DFT results

* Y3ZnGa2 (space group P-3m1): r2SCAN heat of formation -0.58 eV per atom
* orthorhombic Nd2SiS (space group Cmcm): r2SCAN+rVV10 heat of formation -1.59 eV per atom
* orthorhombic Sc2MgAl5 (space group Amm2): r2SCAN heat of formation -0.37 eV per atom
* Mg4SiN4 (space group Cmcm): r2SCAN heat of formation -0.96 eV per atom